DFT results

1. Ga<sub>7</sub>AlAs<sub>6</sub>Sb<sub>2</sub> (Pm, monoclinic): DFT-PBEsol unit cell volume 387.1 Å³, number of formula units Z 1
2. Ag<sub>2</sub>ScInS<sub>4</sub> (silver scandium indium sulfide) (I-4, tetragonal): WC unit cell volume (16 atoms) 379.5 Å³, volume per atom 23.72 Å³
3. PbZn17Sn2S17 (P3m1): DFT-r2SCAN unit cell volume 766.6 Å³, number of atoms in the cell 37
4. MnSiO3 (C2/c): DFT-r2SCAN unit cell volume 462.8 Å³, number of atoms in the cell 40, volume per atom 11.57 Å³
5. LaHo<sub>3</sub>N<sub>4</sub> (lanthanum holmium nitride) (Pm-3m, cubic): SevenNet-l3i5 (machine-learned potential) unit cell volume 125.0 Å³, number of formula units Z 1
6. In<sub>2</sub>SbAs (P-4m2, tetragonal): DFT-r2SCAN unit cell volume 127.2 Å³, number of formula units Z 1
7. TlAlF<sub>4</sub> (thallium aluminum fluoride) (I4/mcm, tetragonal): DFT-r2SCAN unit cell volume 329.8 Å³, number of atoms in the cell 24
8. MgZnO<sub>2</sub> (magnesium zinc oxide) (R-3m, rhombohedral): SevenNet-0 (machine-learned potential) unit cell volume (hexagonal axes) 119.1 Å³, number of formula units Z 3
9. B2 LuIr (Pm-3m, cubic): DFT-r2SCAN unit cell volume (2 atoms) 37.10 Å³, volume per atom 18.55 Å³
10. YZnPSe (P63mc): r2SCAN+rVV10 unit cell volume 179.8 Å³, number of atoms in the cell 8, volume per atom 22.47 Å³
11. IrPt<sub>2</sub>B<sub>2</sub> (iridium platinum boride) (R3m, rhombohedral): DFT-r2SCAN unit cell volume (hexagonal axes) 180.2 Å³, number of atoms in the cell 15
12. SbSF (Pnma, orthorhombic): r2SCAN+D3(BJ) unit cell volume 224.8 Å³, number of atoms in the cell 12
13. GeSi<sub>5</sub> (P-3m1, trigonal): WC unit cell volume (12 atoms) 246.3 Å³
14. InGaAs2 (R-3m): vdW-DF-cx unit cell volume (hexagonal axes) 257.1 Å³, number of atoms in the cell 12
15. intermetallic Hf<sub>2</sub>RuPdBi<sub>2</sub> (I-42d, tetragonal): PET-MAD-S 1.6 (machine-learned potential) unit cell volume 524.3 Å³, number of formula units Z 4, volume per atom 21.84 Å³
16. ordered GaSb<sub>0.5</sub>As<sub>0.5</sub> (I-42d, tetragonal): r2SCAN+rVV10 unit cell volume 405.1 Å³, number of atoms in the cell 16, volume per atom 25.32 Å³